First-principles data

When a Li_Ca center in CaCuN [P4_2/mmc] (at the allowed chemical potentials that minimize its formation energy) is calculated with r²SCAN with HSE06 band edges, the defect formation enthalpy with the Fermi energy at midgap is 1.90 eV.

When a Ge_i center in antifluorite magnesium germanide [Fm-3m] (at the allowed chemical potentials that minimize its formation energy) is calculated with r²SCAN with HSE06 band edges (remark: further charges may be stable), the defect formation enthalpy with the Fermi energy at midgap is 1.99 eV.